We ran r²SCAN+rVV10 on C16H9ClO4 [P-1] and found that its computed VBM–CBM gap is 3.0 eV.
When a hole trapped by its own lattice distortion in Cu₂CdSiTe₂S₂ [Fmm2, No. 42] is calculated with r2SCAN (remark: no self-trapped carrier was found), the polaron binding energy is 0.00 eV.
When PdAu2Ag5 [Pbam] is calculated with PBEsol, the average DOS within approximately ±0.4 eV of the Fermi level is 0.288 states/eV per atom.
We ran r2SCAN on LaTiAs [P4/nmm, No. 129] and found that its ρ × λ (worst axis) is 67.9 ×10⁻¹⁶ Ω m².